Compound	Symmetry	Method	Formation energy relative to the convex hull [meV per atom]	Atomization energy per atom [eV per atom]	N(E_F) [per eV per atom]	Band value of the electronic specific heat coefficient [mJ/(mol K²)]	ρ [g/cm^3]	ΔH_f (incl. SOC) [eV per atom]
SrZn3Sb3	R-3	r2SCAN+rVV10	71	2.57	0.31	5.11	5.60	-0.372